Calculated properties

DFT (r2SCAN) gives antifluorite Be2B (space group Fm-3m) a cell volume (12 atoms) of 95.52 Å³. DFT (r2SCAN) predicts that Cu2ZnSiSe2S2 (space group P1, triclinic) has a cell volume of 155.6 Å³ and a number of atoms in the cell of 8. DFT-PBEsol predicts that Zn2STe (space group P3m1, trigonal) has a cell volume of 280.9 Å³ and a number of formula units Z of 3. DFT-PBEsol predicts that Hf2Nb2Zn (space group I4/mmm) has a cell volume of 182.6 Å³ and a number of atoms in the cell of 10. DFT (r2SCAN) predicts that BaCe2AgS5 (space group I4/mcm, tetragonal) has a cell volume of 860.8 Å³ and a number of formula units Z of 4. DFT (LDA) predicts that BaCdGa3 (space group F222) has a cell volume of 443.4 Å³ and a number of atoms in the cell of 20. r²SCANh predicts that Ga16RhSn6SbO40 (space group P1) has a cell volume of 758.4 Å³ and a number of formula units Z of 1. DFT (LDA) predicts that AgAlSiTe4 (space group I-4, tetragonal) has a cell volume (Z = 2) of 398.5 Å³. BLYP predicts that zinc-blende ZnS (space group F-43m) has a cell volume (8 atoms) of 170.2 Å³. PBE0 gives Cs2LaF5 (space group Pnma, orthorhombic) a cell volume (32 atoms) of 713.0 Å³. DFT (r2SCAN) gives CdZnO2 (space group P3m1) a cell volume of 112.5 Å³, a number of formula units Z of 2 and a volume per atom of 14.07 Å³. Stillinger-Weber (force field) predicts that CdZn5S6 (space group R3m) has a cell volume (hexagonal axes) of 740.4 Å³ and a number of formula units Z of 3.